| Compound | Symmetry | Case | Theory | Result |
|---|---|---|---|---|
| Pb5SrTe6 | C2/m | +1.5% biaxial strain in the (001) plane | revPBE0 | calculated smallest direct gap 2.216 eV |
| Br3LiNa2O3W | R3 | - | HSE | calculated band gap 3.98 eV |